Simulation summary

Calculations on Ga₅AlN₃As₃ [P3m1] with BEEF-vdW yield a unit cell volume (Z = 1) of 208.2 Å³. With optPBE-vdW, we obtain for L10 VPt a unit-cell volume of 28.81 Å³ and a number of formula units Z of 1. Calculations on SnHf₂S₂Se₄ [P3m1] with rev-vdW-DF2 yield a volume of the conventional unit cell (Z = 1) of 218.7 Å³. With r2SCAN+rVV10, we obtain for SrErF5 [P21/c] a volume of the conventional unit cell (Z = 4) of 366.8 Å³. With PBEsol, we obtain for rock-salt CaO [Fm-3m] a cell volume V (8 atoms) of 108.3 Å³ and a volume per atom of 13.53 Å³. Calculations on Pd₆PtAg₂ [C2/m] with r2SCAN yield a volume of the conventional unit cell of 277.9 Å³ and a number of formula units Z of 2. With PBE, we obtain for Pd₅CuSn₂ [Pmm2] a volume of the unit cell (8 atoms) of 130.2 Å³. With r2SCAN, we obtain for RhNi [P4/mmm] a cell volume V (Z = 1) of 24.32 Å³ and a volume per atom of 12.16 Å³. With SevenNet-0+D3(BJ) (machine-learned potential), we obtain for Sc₂AsPO₈ [I-4m2] a unit cell volume of 268.0 Å³ and a number of formula units Z of 2. Calculations on cadmium tin diphosphide (CdSnP₂) [R3m] with PBE yield a cell volume V (hexagonal axes, Z = 3) of 323.1 Å³. Calculations on RuCu₅Al₄ [P3m1] with r2SCAN yield a unit cell volume (10 atoms) of 133.3 Å³ and a volume per atom of 13.33 Å³. Calculations on KRhSe₂ [C2/m] with HSE06 yield a cell volume (8 atoms) of 183.6 Å³ and a volume per atom of 22.95 Å³.